r²SCAN+rVV10 run on Nd₄N₂Te₃ (space group No. 62) finished: mean on site force constant (Nd) = 156 N/m, mean on site force constant (N) = 179 N/m, mean on site force constant (Te) = 76 N/m
DFT-r2SCAN run on Ag2MgCr2O8 (space group Amm2) finished: mean on site force constant (Ag) = 66 N/m, mean on site force constant (Mg) = 162 N/m, mean on site force constant (Cr) = 931 N/m, mean on site force constant (O) = 247 N/m